{"formula": "Zr2PdSi2", "sg": "P4/mbm", "xc": "r²SCAN", "unit-cell volume (Z = 2) [Å³]": 169.4}
{"formula": "pyrochlore La₂Hf₂O₇", "sg": "Fd-3m, #227", "xc": "r²SCAN+rVV10", "unit-cell volume [Å³]": 1241, "number of atoms in the cell": 88, "volume per atom [Å³]": 14.10}
{"formula": "AlB2N3", "sg": "Fmm2", "xc": "rev-vdW-DF2", "unit-cell volume (Z = 4) [Å³]": 259.7, "volume per atom [Å³]": 10.82}
{"formula": "GeSi₇", "sg": "P-43m, #215", "xc": "r²SCAN", "unit-cell volume [Å³]": 163.5, "number of formula units Z": 1}
{"formula": "Sc2YN3", "sg": "P-3m1", "xc": "GGA-PBE", "unit-cell volume [Å³]": 75.50, "number of formula units Z": 1, "volume per atom [Å³]": 12.58}
{"formula": "Y₂ZnGeO₆", "sg": "I-42m, #121", "xc": "r²SCAN", "unit-cell volume (Z = 2) [Å³]": 264.8}
{"formula": "RbCuO", "sg": "R-3c, #167", "xc": "GGA-PBE", "unit-cell volume (hexagonal axes) [Å³]": 1270, "number of formula units Z": 18, "volume per atom [Å³]": 23.52}
{"formula": "VPt₂", "sg": "Cmcm, #63", "xc": "r²SCAN", "unit-cell volume [Å³]": 174.2, "number of atoms in the cell": 12}
{"formula": "Sm2PbTe", "sg": "I41/amd", "xc": "r²SCAN+rVV10", "unit-cell volume (16 atoms) [Å³]": 501.6}
{"formula": "AgAuHg", "sg": "P3m1, #156", "xc": "r²SCAN+rVV10", "unit-cell volume (3 atoms) [Å³]": 55.59, "volume per atom [Å³]": 18.53}
{"formula": "RbClF₂", "sg": "R-3m, #166", "xc": "GGA-PBEsol", "unit-cell volume (hexagonal axes, Z = 3) [Å³]": 227.5}
{"formula": "RhIr₂Sn₃", "sg": "Amm2, #38", "xc": "r²SCAN", "unit-cell volume (12 atoms) [Å³]": 236.9, "volume per atom [Å³]": 19.74}
{"formula": "AuCu2Sn", "sg": "Amm2", "xc": "MACE-MPA-0 (machine-learned potential)", "unit-cell volume [Å³]": 264.5, "number of atoms in the cell": 16, "volume per atom [Å³]": 16.53}
{"formula": "B2 ScAg", "xc": "PET-OMat-S (machine-learned potential)", "unit-cell volume [Å³]": 40.61, "number of formula units Z": 1}
{"formula": "Ca₃AlGeTe₂", "sg": "R3m, #160", "xc": "r²SCAN+rVV10", "unit-cell volume (hexagonal axes) [Å³]": 587.4, "number of formula units Z": 3}
{"formula": "Sc₂O₂Se", "sg": "I4/mmm, #139", "xc": "AM05", "unit-cell volume (10 atoms) [Å³]": 145.3}
{"formula": "MoIrCuAl₆", "sg": "I4mm, #107", "xc": "LDA", "unit-cell volume [Å³]": 296.6, "number of formula units Z": 2}
{"formula": "Heusler Ru₂TiSi", "xc": "HSEsol", "unit-cell volume [Å³]": 205.3, "number of formula units Z": 4, "volume per atom [Å³]": 12.83}
{"formula": "Ca3SbBO3", "sg": "P63/mmc", "xc": "r²SCAN", "unit-cell volume (Z = 2) [Å³]": 291.5}
{"formula": "Sm3GaO6", "sg": "Cmc21", "xc": "r²SCAN", "unit-cell volume [Å³]": 570.0, "number of formula units Z": 4}
{"formula": "VCu", "sg": "P2₁/m, #11", "xc": "PET-MAD-S 1.6 (machine-learned potential)", "remark": "doubtful: it relaxed to a cell whose proportions differ from the given one's by over 8%", "unit-cell volume (Z = 2) [Å³]": 49.07, "volume per atom [Å³]": 12.27}
{"formula": "Ti₂As", "sg": "I4/mmm, #139", "xc": "r²SCAN", "unit-cell volume (Z = 4) [Å³]": 190.7, "volume per atom [Å³]": 15.90}
{"formula": "Al6TaV3O16", "sg": "P-1", "xc": "HSE", "unit-cell volume (Z = 1) [Å³]": 278.7, "volume per atom [Å³]": 10.72}
{"formula": "Ti₂V₂C₃N", "sg": "R-3m, #166", "xc": "r²SCAN+SOC", "unit-cell volume (hexagonal axes, Z = 3) [Å³]": 224.0}